Calculated properties

Task: estimate the DFT-r2SCAN result for Y4Zn2InAl (space group R-3m).
Answer: mean Bader charge (Y) 1.43 e, mean Bader charge (Zn) -1.16 e, mean Bader charge (In) -1.71 e and mean Bader charge (Al) -1.69 e

Q: What does r²SCAN+rVV10 give for LiTlInI3 (space group P21/m)?
A: The mean Bader charge (Li) is 0.89 e, the mean Bader charge (Tl) is 0.60 e, the mean Bader charge (In) is 0.63 e and the mean Bader charge (I) is -0.71 e.